r²SCAN+rVV10 predicts that Zn3YSb3 (P63/mmc) has an yttrium electric field gradient (Vzz) of 1.71 ×10²¹ V/m² and an EFG asymmetry parameter η at the Y site of 0.00.
r2SCAN gives Sn3RhBa3 (C2/m) a rhodium electric field gradient (Vzz) of 6.41 ×10²¹ V/m² and an EFG asymmetry parameter η at the Rh site of 0.14.
r2SCAN predicts that HgPbCs2O4 (C2) has a lead electric field gradient (Vzz) of -44.3 ×10²¹ V/m² and an EFG asymmetry parameter η at the Pb site of 0.25.
r²SCAN+rVV10 gives Na3Ac2UTe6 (C2/m) an actinium electric field gradient (Vzz) of 3.67 ×10²¹ V/m² and an EFG asymmetry parameter η at the Ac site of 0.43.
r²SCAN+rVV10 gives CsNa2I3 (Immm) a cesium electric field gradient (Vzz) of -0.75 ×10²¹ V/m², an EFG asymmetry parameter η at the Cs site of 0.78, a Cs NQCC (absolute value) of 0.063 MHz, a highest-frequency Cs NQR line of 0.013 MHz, a sodium electric field gradient (Vzz) of 0.35 ×10²¹ V/m² and an EFG asymmetry parameter η at the Na site of 0.65.
r2SCAN predicts that Ca2LaNi2 (C2/c) has a calcium electric field gradient (Vzz) of -3.17 ×10²¹ V/m², an EFG asymmetry parameter η at the Ca site of 0.78, a Ca NQCC (absolute value) of 3.12 MHz, a highest-frequency Ca NQR line of 0.625 MHz, a lanthanum electric field gradient (Vzz) of -9.16 ×10²¹ V/m² and an EFG asymmetry parameter η at the La site of 0.08.
r2SCAN gives SnRh3Mg2 (P-3m1) a magnesium electric field gradient (Vzz) of 0.04 ×10²¹ V/m², a tin electric field gradient (Vzz) of -0.90 ×10²¹ V/m² and an EFG asymmetry parameter η at the Sn site of 0.00.
r2SCAN gives InScBa (P4/nmm) a barium electric field gradient (Vzz) of 1.63 ×10²¹ V/m², an EFG asymmetry parameter η at the Ba site of 0.00, a Ba NQCC (absolute value) of 9.28 MHz, a highest-frequency Ba NQR line of 4.64 MHz, a scandium electric field gradient (Vzz) of 2.30 ×10²¹ V/m² and an EFG asymmetry parameter η at the Sc site of 0.00.
r²SCAN+rVV10 gives C11H15NO5 (P-1) a nitrogen electric field gradient (Vzz) of -10.1 ×10²¹ V/m², an EFG asymmetry parameter η at the N site of 0.08, a N NQCC (absolute value) of 5.01 MHz and a highest-frequency N NQR line of 3.86 MHz.
r2SCAN predicts that cubic barium yttrium tantalate has a barium electric field gradient (Vzz) of 0.00 ×10²¹ V/m², an yttrium electric field gradient (Vzz) of 0.00 ×10²¹ V/m², a tantalum electric field gradient (Vzz) of 0.00 ×10²¹ V/m², an oxygen electric field gradient (Vzz) of -0.89 ×10²¹ V/m², an EFG asymmetry parameter η at the O site of 0.00 and an O NQCC (absolute value) of 0.550 MHz.
r2SCAN predicts that Zn2RhLa (Cmcm) has a lanthanum electric field gradient (Vzz) of -3.81 ×10²¹ V/m², an EFG asymmetry parameter η at the La site of 0.73, a La NQCC (absolute value) of 19.0 MHz, a highest-frequency La NQR line of 3.84 MHz, a rhodium electric field gradient (Vzz) of 14.8 ×10²¹ V/m² and an EFG asymmetry parameter η at the Rh site of 0.52.
r2SCAN gives Sn2Ni7GeAs2 (I4/mmm) a tin electric field gradient (Vzz) of 6.76 ×10²¹ V/m², an EFG asymmetry parameter η at the Sn site of 0.00, a germanium electric field gradient (Vzz) of 0.03 ×10²¹ V/m², an arsenic electric field gradient (Vzz) of -10.8 ×10²¹ V/m², an EFG asymmetry parameter η at the As site of 0.00 and an As NQCC (absolute value) of 81.6 MHz.
r²SCAN+rVV10 gives alpha-thallium tellurite a tellurium electric field gradient (Vzz) of -45.3 ×10²¹ V/m² and an EFG asymmetry parameter η at the Te site of 0.06.
r2SCAN gives Co6Sc12Te (Im-3) a scandium electric field gradient (Vzz) of -3.02 ×10²¹ V/m², an EFG asymmetry parameter η at the Sc site of 0.60, a Sc NQCC (absolute value) of 16.0 MHz, a highest-frequency Sc NQR line of 3.31 MHz, a cobalt electric field gradient (Vzz) of 5.22 ×10²¹ V/m² and an EFG asymmetry parameter η at the Co site of 0.74.
r2SCAN predicts that ordered Hf0.5Ti0.5Rh (P4/mmm) has a hafnium electric field gradient (Vzz) of -13.1 ×10²¹ V/m², an EFG asymmetry parameter η at the Hf site of 0.00, a Hf NQCC (absolute value) of 1065 MHz, a highest-frequency Hf NQR line of 228 MHz, a titanium electric field gradient (Vzz) of 1.09 ×10²¹ V/m² and an EFG asymmetry parameter η at the Ti site of 0.00.
r2SCAN gives Cs3PbF6 (P21/c) a lead electric field gradient (Vzz) of 2.40 ×10²¹ V/m² and an EFG asymmetry parameter η at the Pb site of 0.32.